K2NiF4-type Ca2SiO4 (I4/mmm), Ag substituting for Ca, 1 in 10; DFT-r2SCAN; net spin magnetisation per cell 1 μB; max. atomic spin moment m_s 0.292 μB
Pm-3m TaIr3(110) on Pm-3m HfRu(110); r2SCAN+rVV10; W_sep 5.19 J/m^2; shortest film–substrate distance 2.56 angstrom; ΔΦ (TaIr3 relative to HfRu) 0.06 eV
TiTaAlC (P6_3mc); DFT-r2SCAN; shear modulus 134 GPa; Young's modulus 321 GPa; Poisson's ratio 0.20; mass per unit volume 7.94 g/cm³; bulk modulus −V(∂P/∂V) 178 GPa; Ranganathan–Ostoja-Starzewski anisotropy index 0.06
Sc4Ni2RhZn (R-3m); DFT-r2SCAN; per-atom electron population of the occupied Sc(3d) states 1.9; centroid of the occupied Sc 3d PDOS (E_F = 0) -2.12 eV; per-atom electron population of the occupied Ni(3d) states 8.9; centroid of the occupied Ni 3d PDOS (E_F = 0) -1.98 eV; per-atom electron population of the occupied Rh(4d) states 8.4; centroid of the occupied Rh 4d PDOS (E_F = 0) -2.95 eV
La2SbS5 (Pbam), temperature: 300; Boltzmann equation in the hybrid HSE06; Tr(κ_ph)/3 at 300 K at the HSE06 level 1.71 W/mK; κ_L along the lowest-κ direction at 300 K (HSE06, BTE) 1.30 W/mK; max-to-min anisotropy ratio of the phonon thermal conductivity at 300 K from HSE06 BTE calculations 1.91; phonon ⟨Γ/ω⟩ at 300 K (HSE06, BTE) 2.77 %; coherence fraction κ_C/κ_L at 300 K (HSE06, BTE) 18.59 %
Ba2CdAs2 (Cmc2_1); HSE06+SOC; intrinsic Seebeck coefficient along the a axis at 600 K -52 μV K⁻¹; intrinsic Seebeck coefficient along the a axis at 900 K -87 μV K⁻¹; thermopower S (undoped, b direction, 600 K) -600 μV K⁻¹; thermopower S (undoped, b direction, 900 K) -403 μV K⁻¹; undoped thermopower at 600 K with ∇T along c -709 μV K⁻¹; undoped thermopower at 900 K with ∇T along c -479 μV K⁻¹
SrZr4(AsO4)6 (R-3), Sr vacancy; r2SCAN with HSE06 band edges; unpaired electron count at charge +2 0.00; unpaired electron count at charge +1 1; unpaired electron count at charge 0 0.00; unpaired electron count at charge -1 1; unpaired electron count at charge -2 0.00
CaBiO2Cl (P2_1/m), (010) facet, 10.2 Å slab; MACE-MPA-0 (machine-learned potential); specific surface energy 0.54 J/m^2
dizirconium silicide (Zr2Si) (P4/nmm); DFT (LDA); density of states within about 0.2 eV of the Fermi energy 0.648 states/eV per atom
CuHgZnBeAlTe5 (C2), (11-1) facet; r2SCAN+rVV10; specific surface energy 0.51 J/m^2
nickel chromite (NiCr2O4) (Fd-3m); r2SCANh (remark: in its own antiferromagnetic order); magnetic moment 0.00 Bohr magnetons per atom [observed: saturation moment per atom 0.0471 μB (spinel, 4 K)]
Ba3Ag2Zn2 (Immm); DFT-r2SCAN; Ag-site V_zz 8.60 ×10²¹ V/m²; η of the EFG at Ag 0.64; Zn-site V_zz 4.55 ×10²¹ V/m²; η of the EFG at Zn 0.28; Zn NQCC (absolute value) 13.4 MHz; position of the highest-frequency peak in the zinc NQR spectrum 3.96 MHz
Y9Mg5Ni4 (P4/mmm); DFT-r2SCAN; bare plasma frequency ω_pl 2.40 eV; square root of the mean-square Fermi velocity 2.69 ×10⁵ m/s; electrical resistivity times electron MFP 26.1 ×10⁻¹⁶ Ω m²; ω_p,min 2.06 eV; plasma frequency along the direction where it is highest 2.96 eV; best-axis ρλ 18.1 ×10⁻¹⁶ Ω m²
a-WO3, chlorine interstitial defect, mean value for the sites sampled; DFT-HSE06 (remark: this method missed its lab check; a learned potential made the glass; only 3 of 6 sites gave a value); vertical transition level (-1 → 0) relative to the valence band maximum 0.15 eV; E_C − E_t, vertical transition -1 → 0 3.53 eV
K2LiAsF6 (Fm-3m); DFT-r2SCAN; conduction-band effective mass 1.80 m_0
C13H15N3O2 (P2_1/m); r2SCAN+rVV10 shifted to the HSE06 gap; static index of refraction (electronic only) 1.74; optical dielectric constant 3.02; n(589 nm) 1.78; optical anisotropy Δn in the long-wavelength limit 0.285; refractive-index anisotropy at 589 nm 0.322; direct absorption onset at α = 1 μm⁻¹ 4.20 eV